Calculated properties

formula; symmetry; system; functional; remark; result
BiSrSb; Cmcm, No. 63; -; r2SCAN+rVV10; -; Fermi-level density of states g(E_F) in the presence of SOC 0.30 per eV per atom
RhMn4Nb; F-43m, No. 216; -; DFT-r2SCAN; -; ΔE_f -0.04 eV per atom
Sc4MgC2S; P-6m2, No. 187; neutral S-site vacancy (VS), 32-atom cell, from the pure elements; rev-vdW-DF2; doubtful: it includes the strain energy of another functional's geometry; energy of formation 4.64 eV
Ca5LaGa6; Cmmm; -; DFT-r2SCAN; -; "average net Bader charge per Ca atom 1.31 e; average net Bader charge per La atom 1.22 e; average net Bader charge per Ga atom -1.29 e"
Na2CmF6; P-3, No. 147; -; DFT-r2SCAN; -; CBM effective mass 8.10 mₑ
LaBaF6; P-1, No. 2; -; r2SCAN shifted to the HSE06 gap; -; "direct absorption edge (α = 1 μm⁻¹) 2.82 eV; theoretical absorption onset relative to the band gap 0.00 eV; direct absorption edge (α = 10 μm⁻¹) 2.87 eV; linear absorption coefficient (direct transitions, 589 nm) 0.00 per μm; ideal solar cell efficiency η (thickness L = 0.5 μm, direct absorption) 6.7 %"
Rb3GaO3; C2/m; -; DFT-r2SCAN; -; highest polar longitudinal optical phonon frequency 644 cm^-1
AlCo6Ti; P4/mmm, No. 123; -; DFT-r2SCAN; -; "lightness (L*) 83; a* (CIELAB colour) 1; CIE 1976 b* coordinate 5; chroma (C*_ab) 5"